Computed values

## tetragonal Re2IrNi3Ga2 (space group P-4m2)
DFT-r2SCAN results
unit cell volume: 102.6 Å³
number of atoms in the cell: 8